Computed values

Compound, Symmetry, Method, Result
GaAl2Sb3, P3m1, DFT-PBE, conventional cell volume (Z = 1) 181.7 Å³
Hf2TiMoN2, Amm2, AM05, conventional cell volume 162.0 Å³; number of atoms in the cell 12